We ran a learned potential, quasi-harmonic to first order, on a structure that the potential relaxed and DFT didn't on Bi₂NiSe (R-3m) and found that its average linear thermal expansion coefficient at 300 K (machine-learning potential) is 14.8 ppm/K, its average Grüneisen parameter at 300 K from a machine-learning potential is 1.53, its (∂P/∂T)_V at 300 K from a machine-learned interatomic potential is 2.58 MPa/K, its MLIP-predicted coefficient of thermal expansion α_a at 300 K is 13.2 ppm/K, its b-axis CTE at 300 K (ML potential) is 13.2 ppm/K and its MLIP-predicted c-axis CTE at 300 K is 17.9 ppm/K.
When Rb₄I₃Br (Pm-3m) is calculated with a learned potential, quasi-harmonic to first order, on a structure that the potential relaxed and DFT didn't, the average linear thermal expansion coefficient at 300 K (machine-learning potential) is 33.6 ppm/K, the average Grüneisen parameter at 300 K from a machine-learning potential is 1.49, the (∂P/∂T)_V at 300 K from a machine-learned interatomic potential is 1.32 MPa/K, the MLIP-predicted coefficient of thermal expansion α_a at 300 K is 33.6 ppm/K, the b-axis CTE at 300 K (ML potential) is 33.6 ppm/K and the MLIP-predicted c-axis CTE at 300 K is 33.6 ppm/K.
When Ni₂NdAs₂ (P4/nmm) is calculated with a learned potential, quasi-harmonic to first order, on a structure that the potential relaxed and DFT didn't, the average linear thermal expansion coefficient at 300 K (machine-learning potential) is 12.7 ppm/K, the mean linear thermal expansion coefficient from 300 to 1000 K predicted by a machine-learning potential is 13.3 ppm/K, the average Grüneisen parameter at 300 K from a machine-learning potential is 2.04, the (∂P/∂T)_V at 300 K from a machine-learned interatomic potential is 4.89 MPa/K, the MLIP-predicted coefficient of thermal expansion α_a at 300 K is 17.0 ppm/K and the b-axis CTE at 300 K (ML potential) is 17.0 ppm/K.
When Ti₃MgON₃ (P4/mmm) is calculated with PET-OMAD, quasi-harmonic to first order (on a structure that the potential relaxed and DFT didn't), the average linear thermal expansion coefficient at 300 K (machine-learning potential) is 8.5 ppm/K, the mean linear thermal expansion coefficient from 300 to 1000 K predicted by a machine-learning potential is 10.3 ppm/K, the MLIP-predicted coefficient of thermal expansion α_a at 300 K is 7.4 ppm/K, the b-axis CTE at 300 K (ML potential) is 7.4 ppm/K and the MLIP-predicted c-axis CTE at 300 K is 10.8 ppm/K.
We ran a learned potential, quasi-harmonic to first order, on a structure that the potential relaxed and DFT didn't on NiSi₂P₃ (Imm2) and found that its average linear thermal expansion coefficient at 300 K (machine-learning potential) is 2.8 ppm/K, its mean linear thermal expansion coefficient from 300 to 1000 K predicted by a machine-learning potential is 3.9 ppm/K, its average Grüneisen parameter at 300 K from a machine-learning potential is 0.49, its (∂P/∂T)_V at 300 K from a machine-learned interatomic potential is 0.96 MPa/K, its MLIP-predicted coefficient of thermal expansion α_a at 300 K is 2.2 ppm/K and its b-axis CTE at 300 K (ML potential) is 1.8 ppm/K.
We ran a learned potential, quasi-harmonic to first order, on a structure that the potential relaxed and DFT didn't on Cu₂BaGe₂O₇ (Pnma) and found that its average linear thermal expansion coefficient at 300 K (machine-learning potential) is 8.3 ppm/K, its mean linear thermal expansion coefficient from 300 to 1000 K predicted by a machine-learning potential is 9.6 ppm/K, its average Grüneisen parameter at 300 K from a machine-learning potential is 0.91, its (∂P/∂T)_V at 300 K from a machine-learned interatomic potential is 2.05 MPa/K, its MLIP-predicted coefficient of thermal expansion α_a at 300 K is 12.3 ppm/K and its b-axis CTE at 300 K (ML potential) is 2.2 ppm/K.
When ZnCu₃P₂ (Pn-3m) is calculated with a learned potential, quasi-harmonic to first order, on a structure that the potential relaxed and DFT didn't, the average linear thermal expansion coefficient at 300 K (machine-learning potential) is 15.4 ppm/K, the mean linear thermal expansion coefficient from 300 to 1000 K predicted by a machine-learning potential is 16.2 ppm/K, the average Grüneisen parameter at 300 K from a machine-learning potential is 1.95, the (∂P/∂T)_V at 300 K from a machine-learned interatomic potential is 5.23 MPa/K, the MLIP-predicted coefficient of thermal expansion α_a at 300 K is 15.4 ppm/K and the b-axis CTE at 300 K (ML potential) is 15.4 ppm/K.
When CdAuCa (P-62m) is calculated with PET-OMAD, quasi-harmonic to first order, on a structure that the potential relaxed and DFT didn't, the average linear thermal expansion coefficient at 300 K (machine-learning potential) is 19.4 ppm/K, the MLIP-predicted coefficient of thermal expansion α_a at 300 K is 17.8 ppm/K, the b-axis CTE at 300 K (ML potential) is 17.8 ppm/K and the MLIP-predicted c-axis CTE at 300 K is 22.8 ppm/K.
We ran a learned potential, quasi-harmonic to first order, on a structure that the potential relaxed and DFT didn't on filled skutterudite Os₄LaP₁₂ (Im-3) and found that its average linear thermal expansion coefficient at 300 K (machine-learning potential) is 5.6 ppm/K, its mean linear thermal expansion coefficient from 300 to 1000 K predicted by a machine-learning potential is 6.4 ppm/K, its average Grüneisen parameter at 300 K from a machine-learning potential is 1.41, its (∂P/∂T)_V at 300 K from a machine-learned interatomic potential is 3.17 MPa/K, its MLIP-predicted coefficient of thermal expansion α_a at 300 K is 5.6 ppm/K and its b-axis CTE at 300 K (ML potential) is 5.6 ppm/K.
We ran a learned potential, quasi-harmonic to first order, on a structure that the potential relaxed and DFT didn't on TlHg₃TbBa₃ (P4mm) and found that its average linear thermal expansion coefficient at 300 K (machine-learning potential) is 15.0 ppm/K, its mean linear thermal expansion coefficient from 300 to 1000 K predicted by a machine-learning potential is 15.1 ppm/K, its average Grüneisen parameter at 300 K from a machine-learning potential is 1.30, its (∂P/∂T)_V at 300 K from a machine-learned interatomic potential is 1.66 MPa/K, its MLIP-predicted coefficient of thermal expansion α_a at 300 K is 14.2 ppm/K and its b-axis CTE at 300 K (ML potential) is 14.2 ppm/K.
When Al₃Ta₂Zr₃B (P6₃/mcm) is calculated with a learned potential, quasi-harmonic to first order, on a structure that the potential relaxed and DFT didn't, the average linear thermal expansion coefficient at 300 K (machine-learning potential) is 6.3 ppm/K, the mean linear thermal expansion coefficient from 300 to 1000 K predicted by a machine-learning potential is 6.9 ppm/K, the average Grüneisen parameter at 300 K from a machine-learning potential is 1.27, the (∂P/∂T)_V at 300 K from a machine-learned interatomic potential is 2.69 MPa/K, the MLIP-predicted coefficient of thermal expansion α_a at 300 K is 6.2 ppm/K and the b-axis CTE at 300 K (ML potential) is 6.2 ppm/K.
We ran a learned potential, quasi-harmonic to first order, on a structure that the potential relaxed and DFT didn't on ScZr3Nb2Sn3 (P63/mcm) and found that its average linear thermal expansion coefficient at 300 K (machine-learning potential) is 9.9 ppm/K, its mean linear thermal expansion coefficient from 300 to 1000 K predicted by a machine-learning potential is 10.2 ppm/K, its average Grüneisen parameter at 300 K from a machine-learning potential is 1.86, its (∂P/∂T)_V at 300 K from a machine-learned interatomic potential is 3.55 MPa/K, its MLIP-predicted coefficient of thermal expansion α_a at 300 K is 8.8 ppm/K and its b-axis CTE at 300 K (ML potential) is 8.8 ppm/K.
We ran a learned potential, quasi-harmonic to first order, on a structure that the potential relaxed and DFT didn't on Sc₂CF₂ (R-3m) and found that its average linear thermal expansion coefficient at 300 K (machine-learning potential) is 12.6 ppm/K, its average Grüneisen parameter at 300 K from a machine-learning potential is 0.41, its (∂P/∂T)_V at 300 K from a machine-learned interatomic potential is 1.03 MPa/K, its MLIP-predicted coefficient of thermal expansion α_a at 300 K is 9.7 ppm/K, its b-axis CTE at 300 K (ML potential) is 9.7 ppm/K and its MLIP-predicted c-axis CTE at 300 K is 18.2 ppm/K.
When Sr₂Tl₂O₃ (I2₁3) is calculated with a learned potential, quasi-harmonic to first order, on a structure that the potential relaxed and DFT didn't, the average linear thermal expansion coefficient at 300 K (machine-learning potential) is 19.8 ppm/K, the average Grüneisen parameter at 300 K from a machine-learning potential is 1.78, the (∂P/∂T)_V at 300 K from a machine-learned interatomic potential is 3.74 MPa/K, the MLIP-predicted coefficient of thermal expansion α_a at 300 K is 19.8 ppm/K, the b-axis CTE at 300 K (ML potential) is 19.8 ppm/K and the MLIP-predicted c-axis CTE at 300 K is 19.8 ppm/K.
When Zn₂Cu₃Li (P-3m1) is calculated with PET-OMAD, quasi-harmonic to first order, on a structure that the potential relaxed and DFT didn't, the average linear thermal expansion coefficient at 300 K (machine-learning potential) is 22.2 ppm/K, the MLIP-predicted coefficient of thermal expansion α_a at 300 K is 23.4 ppm/K, the b-axis CTE at 300 K (ML potential) is 23.4 ppm/K and the MLIP-predicted c-axis CTE at 300 K is 19.8 ppm/K.
We ran PET-OMat, quasi-harmonic to first order, on a structure that the potential relaxed and DFT didn't on FeMn₂LiO₆ (R3) and found that its average linear thermal expansion coefficient at 300 K (machine-learning potential) is 10.5 ppm/K, its mean linear thermal expansion coefficient from 300 to 1000 K predicted by a machine-learning potential is 12.8 ppm/K, its MLIP-predicted coefficient of thermal expansion α_a at 300 K is 8.5 ppm/K and its b-axis CTE at 300 K (ML potential) is 8.5 ppm/K.
When TiP₂ (titanium diphosphide) (Pnma) is calculated with a learned potential, quasi-harmonic to first order, on a structure that the potential relaxed and DFT didn't, the average linear thermal expansion coefficient at 300 K (machine-learning potential) is 9.9 ppm/K, the mean linear thermal expansion coefficient from 300 to 1000 K predicted by a machine-learning potential is 11.0 ppm/K, the average Grüneisen parameter at 300 K from a machine-learning potential is 1.58, the (∂P/∂T)_V at 300 K from a machine-learned interatomic potential is 3.96 MPa/K, the MLIP-predicted coefficient of thermal expansion α_a at 300 K is 10.0 ppm/K and the b-axis CTE at 300 K (ML potential) is 10.1 ppm/K.
We ran a learned potential, quasi-harmonic to first order, on a structure that the potential relaxed and DFT didn't on Ca₅Ge₃ (I4/mcm) and found that its average linear thermal expansion coefficient at 300 K (machine-learning potential) is 15.7 ppm/K, its average Grüneisen parameter at 300 K from a machine-learning potential is 1.31, its (∂P/∂T)_V at 300 K from a machine-learned interatomic potential is 1.90 MPa/K, its MLIP-predicted coefficient of thermal expansion α_a at 300 K is 14.3 ppm/K, its b-axis CTE at 300 K (ML potential) is 14.3 ppm/K and its MLIP-predicted c-axis CTE at 300 K is 18.5 ppm/K.
When Hf14Bi (R-3) is calculated with a learned potential, quasi-harmonic to first order, on a structure that the potential relaxed and DFT didn't, the average linear thermal expansion coefficient at 300 K (machine-learning potential) is 7.1 ppm/K, the mean linear thermal expansion coefficient from 300 to 1000 K predicted by a machine-learning potential is 7.2 ppm/K, the average Grüneisen parameter at 300 K from a machine-learning potential is 1.24, the (∂P/∂T)_V at 300 K from a machine-learned interatomic potential is 2.24 MPa/K, the MLIP-predicted coefficient of thermal expansion α_a at 300 K is 7.5 ppm/K and the b-axis CTE at 300 K (ML potential) is 7.5 ppm/K.
When ZrMg (Pm-3m) is calculated with PET-OMAD, quasi-harmonic to first order, on a structure that the potential relaxed and DFT didn't, the average linear thermal expansion coefficient at 300 K (machine-learning potential) is 13.9 ppm/K, the mean linear thermal expansion coefficient from 300 to 1000 K predicted by a machine-learning potential is 14.6 ppm/K, the average Grüneisen parameter at 300 K from a machine-learning potential is 1.57, the (∂P/∂T)_V at 300 K from a machine-learned interatomic potential is 2.84 MPa/K, the MLIP-predicted coefficient of thermal expansion α_a at 300 K is 13.9 ppm/K and the b-axis CTE at 300 K (ML potential) is 13.9 ppm/K.
We ran a learned potential, quasi-harmonic to first order, on a structure that the potential relaxed and DFT didn't on Pb₂Tl₂KCs (P4mm) and found that its average linear thermal expansion coefficient at 300 K (machine-learning potential) is 28.2 ppm/K, its average Grüneisen parameter at 300 K from a machine-learning potential is 1.29, its (∂P/∂T)_V at 300 K from a machine-learned interatomic potential is 1.42 MPa/K, its MLIP-predicted coefficient of thermal expansion α_a at 300 K is 30.0 ppm/K, its b-axis CTE at 300 K (ML potential) is 30.0 ppm/K and its MLIP-predicted c-axis CTE at 300 K is 24.6 ppm/K.
We ran a learned potential, quasi-harmonic to first order, on a structure that the potential relaxed and DFT didn't on Cr₂CeB₆ (Immm) and found that its average linear thermal expansion coefficient at 300 K (machine-learning potential) is 5.8 ppm/K, its mean linear thermal expansion coefficient from 300 to 1000 K predicted by a machine-learning potential is 7.7 ppm/K, its average Grüneisen parameter at 300 K from a machine-learning potential is 1.36, its (∂P/∂T)_V at 300 K from a machine-learned interatomic potential is 3.89 MPa/K, its MLIP-predicted coefficient of thermal expansion α_a at 300 K is 7.0 ppm/K and its b-axis CTE at 300 K (ML potential) is 7.8 ppm/K.
We ran a learned potential, quasi-harmonic to first order, on a structure that the potential relaxed and DFT didn't on WCr₂O₆ (P-31m) and found that its average linear thermal expansion coefficient at 300 K (machine-learning potential) is 4.0 ppm/K, its mean linear thermal expansion coefficient from 300 to 1000 K predicted by a machine-learning potential is 5.4 ppm/K, its average Grüneisen parameter at 300 K from a machine-learning potential is 1.04, its (∂P/∂T)_V at 300 K from a machine-learned interatomic potential is 3.09 MPa/K, its MLIP-predicted coefficient of thermal expansion α_a at 300 K is 3.4 ppm/K and its b-axis CTE at 300 K (ML potential) is 3.4 ppm/K.
When Ni₃LiGe (R3m) is calculated with PET-OMat, quasi-harmonic to first order (on a structure that the potential relaxed and DFT didn't), the average linear thermal expansion coefficient at 300 K (machine-learning potential) is 15.6 ppm/K, the mean linear thermal expansion coefficient from 300 to 1000 K predicted by a machine-learning potential is 16.7 ppm/K, the average Grüneisen parameter at 300 K from a machine-learning potential is 1.99, the MLIP-predicted coefficient of thermal expansion α_a at 300 K is 16.1 ppm/K, the b-axis CTE at 300 K (ML potential) is 16.1 ppm/K and the MLIP-predicted c-axis CTE at 300 K is 14.5 ppm/K.